First-principles data

CaLaGa3O7 (space group P2_1) | DD-r²SCANH with spin-orbit coupling | calculated E_gap 6.4 eV